{"formula": "yttrium orthoferrite", "sg": "No. 161", "xc": "DFT (r2SCAN)", "conventional cell volume (hexagonal axes, 30 atoms) [Å³]": 348.3}
{"formula": "B1 manganese(II) oxide", "xc": "DFT (r2SCAN)", "conventional cell volume (Z = 4) [Å³]": 86.00}